* orthorhombic Ba₂OSe (Pnma, orthorhombic): r2SCAN+rVV10 isochoric heat capacity (50 K) 44.4 J/(mol K), isochoric heat capacity (100 K) 71.6 J/(mol K), isochoric heat capacity (200 K) 89.6 J/(mol K), isochoric heat capacity (298 K) 94.8 J/(mol K), isochoric heat capacity (600 K) 98.4 J/(mol K), isochoric heat capacity (1000 K) 99.2 J/(mol K)
* alpha-Na₂Si₂O₅: r2SCAN isochoric heat capacity (50 K) 22.5 J/(mol K), isochoric heat capacity (100 K) 64.8 J/(mol K), isochoric heat capacity (200 K) 121.5 J/(mol K), isochoric heat capacity (298 K) 153.0 J/(mol K), isochoric heat capacity (600 K) 197.1 J/(mol K), isochoric heat capacity (1000 K) 213.3 J/(mol K) [experimental value: Na2Si2O5 (SOL-A): heat capacity = 37.404 cal/(mol K) (298 K)]
* monoclinic BaBiAlO₄ (P2₁/m, monoclinic): r2SCAN isochoric heat capacity (50 K) 39.9 J/(mol K), isochoric heat capacity (100 K) 72.8 J/(mol K), isochoric heat capacity (200 K) 113.4 J/(mol K), isochoric heat capacity (298 K) 136.5 J/(mol K), isochoric heat capacity (600 K) 162.4 J/(mol K), isochoric heat capacity (1000 K) 170.1 J/(mol K)
* Cs2CrO4 (Pnma): r2SCAN isochoric heat capacity (50 K) 65.1 J/(mol K), isochoric heat capacity (100 K) 93.8 J/(mol K), isochoric heat capacity (200 K) 121.8 J/(mol K), isochoric heat capacity (298 K) 137.9 J/(mol K), isochoric heat capacity (600 K) 161.0 J/(mol K), isochoric heat capacity (1000 K) 168.7 J/(mol K)
* triclinic Pr₂(C₂O₄)(HPO₃)₂·4H₂O (P1̄, triclinic): r2SCAN isochoric heat capacity (50 K) 93 J/(mol K), isochoric heat capacity (100 K) 201 J/(mol K), isochoric heat capacity (200 K) 330 J/(mol K), isochoric heat capacity (298 K) 414 J/(mol K), isochoric heat capacity (600 K) 552 J/(mol K), isochoric heat capacity (1000 K) 630 J/(mol K)
* BaGd2ZnO5 (Pnma): r2SCAN isochoric heat capacity (50 K) 43.2 J/(mol K), isochoric heat capacity (100 K) 99.0 J/(mol K), isochoric heat capacity (200 K) 163.8 J/(mol K), isochoric heat capacity (298 K) 191.7 J/(mol K), isochoric heat capacity (600 K) 215.1 J/(mol K), isochoric heat capacity (1000 K) 221.4 J/(mol K)
* monoclinic Ca₂YSbO₆ (Pc, monoclinic): r2SCAN isochoric heat capacity (50 K) 28 J/(mol K), isochoric heat capacity (100 K) 80 J/(mol K), isochoric heat capacity (200 K) 157 J/(mol K), isochoric heat capacity (298 K) 195 J/(mol K), isochoric heat capacity (600 K) 233 J/(mol K), isochoric heat capacity (1000 K) 243 J/(mol K)
* monoclinic CsCr₅Se₈ (C2/m, monoclinic): r2SCAN isochoric heat capacity (50 K) 99 J/(mol K), isochoric heat capacity (100 K) 220 J/(mol K), isochoric heat capacity (200 K) 305 J/(mol K), isochoric heat capacity (298 K) 328 J/(mol K), isochoric heat capacity (600 K) 344 J/(mol K), isochoric heat capacity (1000 K) 347 J/(mol K)
* pyroxene-type BiGaO₃: r2SCAN isochoric heat capacity (50 K) 23.5 J/(mol K), isochoric heat capacity (100 K) 49.5 J/(mol K), isochoric heat capacity (200 K) 82.5 J/(mol K), isochoric heat capacity (298 K) 99.5 J/(mol K), isochoric heat capacity (600 K) 117.0 J/(mol K), isochoric heat capacity (1000 K) 121.5 J/(mol K)
* zinc-blende CuBr: r2SCAN isochoric heat capacity (50 K) 24.8 J/(mol K), isochoric heat capacity (100 K) 39.6 J/(mol K), isochoric heat capacity (200 K) 46.8 J/(mol K), isochoric heat capacity (298 K) 48.4 J/(mol K), isochoric heat capacity (600 K) 49.6 J/(mol K), isochoric heat capacity (1000 K) 49.8 J/(mol K) [experimental value: heat capacity = 54.77 J/(mol K) (298 K)]
* TiP-type HfAs (P63/mmc): r2SCAN isochoric heat capacity (50 K) 16.0 J/(mol K), isochoric heat capacity (100 K) 32.8 J/(mol K), isochoric heat capacity (200 K) 44.2 J/(mol K), isochoric heat capacity (298 K) 47.2 J/(mol K), isochoric heat capacity (600 K) 49.2 J/(mol K), isochoric heat capacity (1000 K) 49.6 J/(mol K)
* orthorhombic BiNiB₃O₇ (Aem2, orthorhombic): r2SCAN+U isochoric heat capacity (50 K) 20 J/(mol K), isochoric heat capacity (100 K) 54 J/(mol K), isochoric heat capacity (200 K) 120 J/(mol K), isochoric heat capacity (298 K) 173 J/(mol K), isochoric heat capacity (600 K) 251 J/(mol K), isochoric heat capacity (1000 K) 280 J/(mol K)